Computed values

formula; symmetry; functional; colour CIELAB (L*); colour CIELAB (a*); colour CIELAB (b*); colour CIELAB (C*)
YRhAl3; Pnma; r2SCAN meta-GGA; 72; 8; 4; 9
Ag₄In₃SnSr₂; P4̄m2; r2SCAN meta-GGA; 87; -3; 15; 15
Sc2ZnIn5; Amm2; r2SCAN meta-GGA; 85; 0.00; 6; 6
Hf₆IrRh₅; Immm; r2SCAN meta-GGA; 68; 17; 8; 19
La₆ScSe₈; Fm3̄m; r2SCAN+rVV10; 45; -7; 5; 8
AlCu₄; P2₁/m; r2SCAN meta-GGA; 89; 4; 17; 17
SrZn5; Cmcm; r2SCAN meta-GGA; 83; -5; 1; 5
AlAu₂Zn₂; Cmc2₁; r2SCAN meta-GGA; 83; 2; -1; 2
HfOZr; P2₁/c; r2SCAN meta-GGA; 74; 0.00; 0.00; 0.00
AuCu₂Sc; I4/mmm; r2SCAN meta-GGA; 75; -2; 5; 5
Nb₂Si; Pnma; r2SCAN meta-GGA; 79; 0.00; 3; 3
BaLa₂RuY; P4/mmm; r2SCAN meta-GGA; 78; -1; -2; 3